Calculated properties

1. 3C-silicon carbide: OFR2 formation enthalpy -0.26 eV per atom; vs experiment: formation enthalpy = -0.338 eV/atom (cubic, beta, 298.15 K)
2. Ag₃Hg₂In₃Te₆Se₂ (space group P1, no. 1): HSE06 hybrid DFT formation enthalpy -0.40 eV per atom
3. Hf₂AlO (space group P6₃/mmc, no. 194): WC formation enthalpy -1.47 eV per atom
4. Heusler Mn₂VGa (space group Fm-3m, no. 225): BEEF-vdW formation enthalpy -0.22 eV per atom
5. CuTiO₂ (space group Cmcm, no. 63): r2SCAN+U formation enthalpy -2.34 eV per atom
6. Co2LiGe (space group Fm-3m): optPBE-vdW formation enthalpy -0.22 eV per atom
7. Y₄Te₃S₄ (space group C2/m, no. 12): PET-OMat-S (machine-learned potential) formation enthalpy -1.73 eV per atom
8. Ba₃La₄O₉ (space group R3, no. 146): r2SCAN meta-GGA formation enthalpy -3.29 eV per atom
9. Nb6Ga3N2 (space group P63/mcm): r2SCAN meta-GGA formation enthalpy -0.69 eV per atom
10. Ca3MgAs2N6 (space group P1): PET-OMat-S (machine-learned potential) formation enthalpy -0.61 eV per atom
11. Ti₃CoIr₂GaAl₂ (space group Amm2, no. 38): r2SCAN meta-GGA formation enthalpy -0.79 eV per atom
12. La₂Fe₃O₇ (space group P2₁, no. 4): r2SCAN meta-GGA formation enthalpy -2.48 eV per atom
13. Ti₆PdSb (space group Pm-3, no. 200): DFT-LDA formation enthalpy -0.44 eV per atom
14. In₂Si₂S₃O₃ (space group P1, no. 1): GGA-PBEsol formation enthalpy -1.23 eV per atom
15. Hf₃Mo₂Ga₃ (space group P6₃/mcm, no. 193): r2SCAN meta-GGA formation enthalpy -0.48 eV per atom
16. BeGa₂SnAs₄ (space group I-4, no. 82): r2SCAN meta-GGA formation enthalpy -0.35 eV per atom